Computed values

PET-OMat-S (machine-learned potential) gives Al8IrRh5 (space group P2/m, monoclinic) (biaxial ε∥ = -1.5%, (001) plane) a strain-induced change in total energy of 5.167 meV atom⁻¹ and an avg. in-plane stress (+ = tension) of -3.772 GPa.
r2SCAN predicts that La3PtGa5O14 (space group P321) has a maximum electronic contribution to the Pockels coefficient of 0.69 pm/V.